Computed values

compound & space group & theory & result \\
\hline
CuGe₂P₃(010) surface & Cc, No. 9 & HSE06, as a correction to r2SCAN+rVV10 & surface ionisation energy calculated with HSE06 4.97 eV; surface EA (HSE06) 4.31 eV \\
Cu₃TaSe₂S₂(110) surface & Cmm2, No. 35 & HSE06, as a correction to r2SCAN+rVV10 & surface ionisation energy calculated with HSE06 5.09 eV; HSE06 electron affinity of the most stable surface 2.52 eV \\